Ga<sub>4</sub>GeS<sub>4</sub> (Pa-3) by HSE06 → magnetic moment 0.00 μB per formula unit
SnTi<sub>2</sub>LaC (P4/mmm) by HSE06 (remark: another spin order may be lower) → total spin moment per formula unit 2.88 μB